DFT results

Crystal & Space group & Functional & d ln μ/d ln V of the magnetic moment μ & Bulk modulus [GPa] \\
\hline
CoNi5 & C2/m & r²SCAN & 0.65 & 219 \\